KCrSe2 (space group R-3m), T/K = 300 by r2SCAN -> median free path (heat carriers) 17 nm, median speed (heat carriers) 2.2 km/s, median lifetime (heat carriers) 7.3 ps